DFT results

## MgGa2TiO6 in R3
DFT-r2SCAN results
α<sub>e</sub>: 4.89
electron polaron binding energy: 436 meV
hole Fröhlich parameter α<sub>h</sub>: 4.04
polaron binding energy E<sub>p</sub> (holes): 356 meV
effective LO phonon energy ħω_LO: 83 meV

## thallium(I) oxide (Tl<sub>2</sub>O) in R-3m, rhombohedral
r2SCAN+rVV10 and r2SCAN results
α<sub>e</sub>: 0.455
electron polaron binding energy: 15 meV
effective LO phonon energy ħω_LO: 32 meV

## monoclinic rubidium tantalate
DFT-r2SCAN results
α<sub>e</sub>: 7.35
effective LO phonon energy ħω_LO: 63 meV

## Bi<sub>2</sub>Sr<sub>2</sub>Ba<sub>2</sub>O in I4/mmm, tetragonal
r2SCAN+rVV10 and r2SCAN results
α<sub>e</sub>: 1.09
electron polaron binding energy: 20 meV
conduction-band polaron mass: 0.23 m_e
hole Fröhlich parameter α<sub>h</sub>: 1.39
polaron binding energy E<sub>p</sub> (holes): 25 meV
effective mass of the hole polaron: 0.40 m_e

## In<sub>2</sub>BiSbO<sub>8</sub> in Cmmm, orthorhombic
DFT-r2SCAN results
α<sub>e</sub>: 0.791
electron polaron binding energy: 46 meV
conduction-band polaron mass: 0.20 m_e
hole Fröhlich parameter α<sub>h</sub>: 2.50
polaron binding energy E<sub>p</sub> (holes): 149 meV
effective mass of the hole polaron: 2.8 m_e

## ZrIn<sub>3</sub>F<sub>7</sub> in P1, triclinic
r2SCAN+rVV10 and r2SCAN results
α<sub>e</sub>: 3.74
electron polaron binding energy: 122 meV
conduction-band polaron mass: 1.5 m_e
hole Fröhlich parameter α<sub>h</sub>: 5.19
polaron binding energy E<sub>p</sub> (holes): 173 meV
effective LO phonon energy ħω_LO: 31 meV

## ordered Cu3Ta0.5Nb0.5Se4 in F-43m
DFT-r2SCAN results
α<sub>e</sub>: 0.127
electron polaron binding energy: 4.1 meV
conduction-band polaron mass: 1.2 m_e
hole Fröhlich parameter α<sub>h</sub>: 0.100
polaron binding energy E<sub>p</sub> (holes): 3.2 meV
effective mass of the hole polaron: 0.79 m_e

## BaLa2In2S7 in Pbam
DFT-r2SCAN results
α<sub>e</sub>: 1.36
electron polaron binding energy: 38 meV
conduction-band polaron mass: 0.34 m_e
hole Fröhlich parameter α<sub>h</sub>: 2.23
polaron binding energy E<sub>p</sub> (holes): 64 meV
effective mass of the hole polaron: 1.1 m_e

## ZnSbAsO<sub>6</sub> in P-31c, trigonal
DFT-r2SCAN results
α<sub>e</sub>: 1.43
electron polaron binding energy: 89 meV
conduction-band polaron mass: 0.35 m_e
hole Fröhlich parameter α<sub>h</sub>: 6.35
effective LO phonon energy ħω_LO: 61 meV

## MgCu<sub>2</sub>SiSe<sub>2</sub>S<sub>2</sub> in Fmm2, orthorhombic
DFT-r2SCAN results
α<sub>e</sub>: 0.346
electron polaron binding energy: 14 meV
conduction-band polaron mass: 0.25 m_e
hole Fröhlich parameter α<sub>h</sub>: 0.682
polaron binding energy E<sub>p</sub> (holes): 28 meV
effective mass of the hole polaron: 0.99 m_e

## HfCa<sub>6</sub>O<sub>8</sub> in Fm-3m, cubic
DFT-r2SCAN results
α<sub>e</sub>: 2.59
electron polaron binding energy: 190 meV
conduction-band polaron mass: 1.3 m_e
hole Fröhlich parameter α<sub>h</sub>: 5.22
polaron binding energy E<sub>p</sub> (holes): 401 meV
effective mass of the hole polaron: 18 m_e

## SnMgNd<sub>2</sub>O<sub>6</sub> in P2<sub>1</sub>/c, monoclinic
DFT-r2SCAN results
α<sub>e</sub>: 1.92
electron polaron binding energy: 127 meV
conduction-band polaron mass: 0.72 m_e
effective LO phonon energy ħω_LO: 65 meV